Calculated properties

ScCo$_4$Si$_2$ (P4$_2$/mnm) by r²SCAN => plasma frequency 2.97 eV, rms Fermi velocity 2.56 ×10⁵ m/s, resistivity times mean free path 17.4 ×10⁻¹⁶ Ω m², lowest plasma frequency 2.70 eV, highest plasma frequency 3.44 eV, resistivity times mean free path along best axis 13.7 ×10⁻¹⁶ Ω m²